DFT results

With r2SCAN+rVV10 with HSE06 band edges, we obtain for H_i in cesium rubidium indium phosphide (Cs2RbInP2) (space group Ibam) a transition level above valence band (+1/-1) of 1.13 eV and a transition level below conduction band (+1/-1) of 0.43 eV.
Calculations on As4 B1 Ga2 In1 (space group R3m) (-0.8% (0001) biaxial strain) with v2-sregTM yield a density of states within about 0.2 eV of the Fermi level of 0.031 states/eV per atom.
With r2SCAN, we obtain for Gd3GaO (space group Pm-3m) an energy of formation of -1.48 eV/atom.
With r2SCAN, we obtain for the Ba-Ag-Au-In compound Ba2Ag3AuIn4 (space group P-4m2) a colour CIELAB (L*) of 86, a colour CIELAB (a*) of -1, a colour CIELAB (b*) of 12 and a colour CIELAB (C*) of 12.